DFT results

According to r2SCAN, MgMn2GaGe2 (#99) has a magnetic moment per formula unit of 0.00 μB.

According to r2SCAN, W2CrCu3 (P63/mmc) has a magnetic moment per formula unit of 0.00 μB.